Q: What does r2SCAN+rVV10 give for palladium(111) deposited on lanthanum oxyorthosilicate (−101) (remark: this method failed a lab check: a work of adhesion's change between two substrates)?
A: The ideal work of separation is 1.17 J m⁻², the work of adhesion (lesser of the work of separation and twice the metal surface energy) is 1.17 J m⁻² and the Young contact angle θ_Y is 112 deg.

Task: estimate the r2SCAN meta-GGA result for Zr2InGa2 (space group P4/mbm).
Answer: volume-normalised absorption cross-section of a small spherical particle in water over 400–700 nm 11 μm²/μm³ and volume-normalised absorption cross-section of a small spherical particle in water over 700–1350 nm 4.5 μm²/μm³

Task: estimate the r2SCAN, at 300 K with vibrations result for MgRu2P (space group Cmcm, #63).
Answer: r2SCAN volume at 300 K including vibrational effects 14.43 Å3/atom

Q: What does r2SCAN+rVV10 give for a-In0.57Mg0.3Al0.13O1.35 (remark: a learned potential made the glass; this method failed its lab check; its conductivities tend to be low)?
A: The k_AF (T = 100 K) is 0.408 W m-1 K-1, the k_AF (T = 150 K) is 0.565 W m-1 K-1, the k_AF (T = 200 K) is 0.678 W m-1 K-1, the k_AF (T = 250 K) is 0.756 W m-1 K-1, the k_AF (T = 400 K) is 0.876 W m-1 K-1 and the k_AF (T = 500 K) is 0.911 W m-1 K-1.